* 3C-SiC (F-43m): DFT-PBEsol conventional cell volume 83.28 Å³, number of formula units Z 4
* Au4InSn2Sb (I4/mmm): vdW-DF2 cell volume V 439.8 Å³, number of formula units Z 2
* Cu2Sc2GeSiSb2 (#115): WC unit cell volume 144.7 Å³, number of formula units Z 1
* K2TeO4 (potassium tellurate) (#139): PET-OMat-S (machine-learned potential) unit cell volume (14 atoms) 218.8 Å³
* ordered Cd0.25Zn0.75Te (#121): DFT-PBEsol unit cell volume (16 atoms) 470.4 Å³, volume per atom 29.40 Å³
* monoclinic sodium hexafluoroferrate: r²SCAN+U unit cell volume (20 atoms) 246.6 Å³
* AlGa2RbF8 (#67): r²SCAN+rVV10 unit-cell volume (Z = 4) 649.4 Å³
* Pd5Si (#65): PET-MAD-S 1.6 (machine-learned potential) unit cell volume 177.7 Å³, number of atoms in the cell 12, volume per atom 14.81 Å³
* rock-salt TiC (Fm-3m): rVV10 volume of the conventional unit cell (Z = 4) 82.70 Å³
* NiNb2 (#194): DFT-PBEsol unit-cell volume (Z = 2) 91.03 Å³, volume per atom 15.17 Å³
* V2InRb3O8 (#164): DFT-r2SCAN unit-cell volume 233.4 Å³, number of atoms in the cell 14
* PbPtHf2 (#123): DFT (LDA) unit cell volume (Z = 1) 76.12 Å³
* AlAg2NaCl6 (#146): DFT-PBEsol unit cell volume (hexagonal axes, 30 atoms) 654.4 Å³
* Al6MgO10 (#8): DFT-r2SCAN unit cell volume (136 atoms) 1266 Å³
* AsGe2BiSe5 (#156): rVV10 volume of the unit cell 234.7 Å³, number of formula units Z 1, volume per atom 26.08 Å³
* BeNiCoSi (#4): DFT-r2SCAN unit-cell volume 80.16 Å³, number of formula units Z 2
* GaNbO4 (Pnc2): SevenNet-0 (machine-learned potential) volume of the conventional unit cell (12 atoms) 133.7 Å³
* KN3 (potassium azide) (#166): MS-PBEl unit cell volume (hexagonal axes) 266.8 Å³, number of atoms in the cell 12
* PdHgCd2 (I4/mmm): DFT-PBE volume of the conventional unit cell (8 atoms) 156.6 Å³
* CdZnPt4Sc2 (#65): DFT-PBEsol (remark: doubtful: it relaxed to a cell whose proportions differ from the given one's by over 8%) unit cell volume 255.7 Å³, number of formula units Z 2, volume per atom 15.98 Å³
* NbMg3N3F (#221): DFT-r2SCAN unit-cell volume (Z = 1) 81.68 Å³, volume per atom 10.21 Å³
* NbBiCa2O6 (#38): r²SCAN+rVV10 conventional cell volume 412.4 Å³, number of formula units Z 2
* Ni4BPb (#123): PET-OMat-S (machine-learned potential) volume of the unit cell 78.68 Å³, number of atoms in the cell 6
* Ti3MoS8 (P-6m2): vdW-DF-cx unit cell volume 221.0 Å³, number of formula units Z 1
* Sn2InTl2Cl7 (#44): r²SCAN+rVV10 unit cell volume (Z = 2) 802.8 Å³
* NaIn2CrF6 (Fm-3m): DFT-PBE cell volume V (Z = 4) 629.2 Å³, volume per atom 15.73 Å³
* WFeCsO5 (#20): DFT-PBE unit cell volume (Z = 4) 775.0 Å³
* Ca2Hf2SiCl5 (Immm): DFT-PBE unit-cell volume 478.8 Å³, number of formula units Z 2
* PbCdO2 (#99): rev-vdW-DF2 unit cell volume (Z = 1) 71.34 Å³
* Rb4ClF3 (Pm-3m): DFT-PBEsol unit cell volume (Z = 1) 210.7 Å³
* InScI6 (#146): DFT-r2SCAN volume of the unit cell (hexagonal axes, Z = 3) 999.4 Å³
* ZnMnSr2O2Se2 (#156): DFT-PBEsol unit cell volume 164.8 Å³, number of formula units Z 1